AlAgNiCo (space group Pmm2) / r2SCAN / unit cell volume (Z = 1): 52.84 Å³ / volume per atom: 13.21 Å³
GeC (space group P3m1) / r2SCAN+SOC / unit cell volume (Z = 5): 119.1 Å³